First-principles data

Task: estimate the DFT (PBEsol) result for the MoFePtNi (100) surface (I-4m2, tetragonal) (thickness t = 5.4 Å) (remark: doubtful).
Answer: E_vac − EF 4.83 eV

Task: estimate the r2SCAN meta-GGA result for the thallium monotelluride (210) surface (Fm-3m, cubic).
Answer: E_vac − EF 4.89 eV

Task: estimate the r2SCAN meta-GGA result for the Ti3N2 (01-12) surface (R-3c, rhombohedral).
Answer: E_vac − EF 3.11 eV

Q: What does r²SCAN+rVV10 give for the (110) surface of Cu2HgGeTeSe3 (Cm) (ending in Se over Cu)?
A: The E_vac − EF is 5.85 eV.

Q: What does r2SCAN meta-GGA give for the type-I clathrate Ba4Si23 (211) surface (Si-terminated, with BaSi3 beneath)?
A: The E_vac − EF is 3.76 eV.

Task: estimate the r2SCAN meta-GGA result for the PrCuPb (0001) surface (P63/mmc, hexagonal) (terminated by half a plane of Pr, with CuPb beneath).
Answer: E_vac − EF 2.24 eV

Measurements on NbSi2 (P6222) find a work function of 4.34 eV.
Task: estimate the r2SCAN meta-GGA result for the (10-11) surface of C40 NbSi2 (P6222) (ending in 2 Si over Si).
Answer: E_vac − EF 5.02 eV

Task: estimate the DFT (PBEsol) result for a (110) film of Fe4CoAl (about 8 Å thick).
Answer: E_vac − EF 4.89 eV

Q: What does r2SCAN meta-GGA give for the (110) surface of VNiP (Pnma) (ending in P over Ni)?
A: The E_vac − EF is 4.57 eV.

Q: What does r2SCAN meta-GGA give for the (100) surface of CoAs2 (P21/c) (ending in As over Co)?
A: The E_vac − EF is 5.02 eV.

Task: estimate the r2SCAN meta-GGA result for the Y3Pd4 (10-11) surface (R-3, rhombohedral) (Y-terminated, with Pd and Pd beneath).
Answer: E_vac − EF 3.35 eV

Task: estimate the vdW-DF2 result for the (010) surface of TiMo3 (P21/m) (8.8 Å film).
Answer: E_vac − EF 4.71 eV

Q: What does r2SCAN meta-GGA give for the Ra3Sn (031) surface (Pnma, orthorhombic)?
A: The E_vac − EF is 2.52 eV.

Task: estimate the HSEsol result for the Sc6Zn5Sn (010) surface (Cmmm, orthorhombic) (thickness t = 7.1 Å).
Answer: E_vac − EF 3.95 eV

Q: What does DFT-LDA give for the B2 AgCd (110) surface (thickness t = 9.4 Å) (remark: doubtful: the cells may differ in a second way, such as a distortion that only some of them made, so their differences needn't come from the stated change)?
A: The E_vac − EF is 4.71 eV.

Q: What does r²SCAN+SOC give for the AuAg4Al (010) surface (Cmmm, orthorhombic) (thickness t = 12.5 Å) (remark: doubtful)?
A: The E_vac − EF is 4.32 eV.

Q: What does r2SCAN meta-GGA give for the Sc3MgIn2 (010) surface (C2/m, monoclinic) (Sc3MgIn2-terminated, with Sc3MgIn2 beneath)?
A: The E_vac − EF is 3.94 eV.

Task: estimate the rev-vdW-DF2 result for the Ru3CuAl2 (10-10) surface (P-3m1, trigonal) (thickness t = 7.3 Å).
Answer: E_vac − EF 4.92 eV

Q: What does vdW-DF2 give for the ordered BeSn0.5Ge0.5P2 (100) surface (I-4, tetragonal) (thickness t = 7.9 Å)?
A: The E_vac − EF is 5.32 eV.

Task: estimate the r2SCAN meta-GGA result for the Ir3Pt (110) surface (P4/mmm, tetragonal) (thickness t = 3.8 Å).
Answer: E_vac − EF 5.84 eV

Q: What does r2SCAN meta-GGA give for the Ti3As (100) surface (P42/n, tetragonal) (Ti-terminated, with As and Ti beneath)?
A: The E_vac − EF is 3.58 eV.

Task: estimate the HSE06 hybrid DFT result for the MgZr3Co2 (101) surface (P4/mmm, tetragonal) (thickness t = 11.8 Å) (remark: doubtful).
Answer: E_vac − EF 3.86 eV

Task: estimate the r2SCAN meta-GGA result for the CeCr2Al20 (110) surface (Fd-3m, cubic) (terminated by 2 Al, with 5 Al beneath).
Answer: E_vac − EF 4.36 eV

Task: estimate the r2SCAN meta-GGA result for the MnAl2Si (10-10) surface (P63/mmc, hexagonal).
Answer: E_vac − EF 4.53 eV